r²SCAN+U run on TiAlBO5 (#58) finished: unit-cell volume = 328.3 Å³, number of formula units Z = 4
Stillinger-Weber (force field) run on CdZnS2 (cadmium zinc sulfide) (#160) finished: conventional cell volume (hexagonal axes) = 265.9 Å³, number of formula units Z = 3, volume per atom = 22.16 Å³
r²SCANh run on Mg7Al2O10 (P2/m) finished: cell volume = 700.0 Å³, number of formula units Z = 4, volume per atom = 9.210 Å³
GGA-PBE run on Pb2ZrTiO6 (Pmm2) finished: volume of the unit cell = 143.4 Å³, number of atoms in the cell = 10
r²SCAN run on D022 Pd3Ta (#139) finished: unit cell volume (Z = 2) = 121.4 Å³
r²SCAN run on AgAu3Ga4O8 (silver gold gallium oxide) (#166) finished: unit cell volume (hexagonal axes, 48 atoms) = 576.8 Å³
GGA-PBE run on IrNiGe2 (Pmn21) finished: unit cell volume = 120.2 Å³, number of atoms in the cell = 8
HISS run on Ge5Pb3C6 (#8) finished: unit cell volume (28 atoms) = 476.4 Å³
r²SCAN+D4 run on Te7SCl2 (#1) finished: conventional cell volume = 363.1 Å³, number of atoms in the cell = 10
optPBE-vdW run on MgV2I6 (magnesium vanadium iodide) (#12) finished: cell volume V = 614.7 Å³, number of formula units Z = 2
r²SCAN+rVV10 run on BaSrPdBi (F-43m) finished: volume of the unit cell (Z = 4) = 510.6 Å³, volume per atom = 31.91 Å³
GGA-PBE run on Cu2MgS2 (copper magnesium sulfide) (#164) finished: unit cell volume = 78.95 Å³, number of formula units Z = 1
r²SCAN run on Pd5C3Bi (#149) finished: cell volume V (Z = 8) = 1031 Å³, volume per atom = 14.32 Å³
HSE06 run on Pd2Ca11Ge17O48 (#1) finished: unit-cell volume = 907.9 Å³, number of atoms in the cell = 78
PET-OMAD-S (machine-learned potential) run on antiperovskite PbSr3O finished: volume of the conventional unit cell = 133.9 Å³, number of atoms in the cell = 5, volume per atom = 26.78 Å³
r²SCAN run on YInSe2 (yttrium indium selenide) (#166) finished: volume of the conventional unit cell (hexagonal axes) = 343.3 Å³, number of formula units Z = 3
PBE+U run on ordered Hf0.25Ti0.25Zr0.5O2 (#21) finished: unit cell volume (24 atoms) = 331.8 Å³
GGA-PBEsol run on Ti7GaN2 (titanium gallium nitride) (#225) finished: unit cell volume (Z = 4) = 550.0 Å³
r²SCAN+rVV10 run on MoWP2Br2 (#156) finished: volume of the unit cell = 115.4 Å³, number of formula units Z = 1
LDA run on SnMo2CGe2 (I-4m2) finished: unit cell volume = 224.3 Å³, number of atoms in the cell = 12
r²SCAN run on Y2PdCu3 intermetallic (#25) finished: unit-cell volume = 112.2 Å³, number of formula units Z = 1
EAM (force field) run on Co3Cu (Pmmn) finished: cell volume V (8 atoms) = 90.23 Å³, volume per atom = 11.28 Å³
r²SCAN run on ScZrZn4Ga2 intermetallic (#187) finished: cell volume V (Z = 1) = 133.4 Å³, volume per atom = 16.68 Å³
GGA-PBE run on cesium hexabromoselenate(IV) (Cs2SeBr6) (#225) finished: unit cell volume = 1379 Å³, number of formula units Z = 4, volume per atom = 38.31 Å³